{"compound": "Tb2Sn2O7", "space_group": "Fd-3m", "method": "DFT-r2SCAN", "rigidity modulus [GPa]": 103, "modulus of elasticity in tension [GPa]": 262, "Poisson's ratio": 0.27, "ρ_calc [g cm⁻³]": 7.84, "bulk modulus of elasticity [GPa]": 189, "elastic anisotropy (universal index)": 0.01}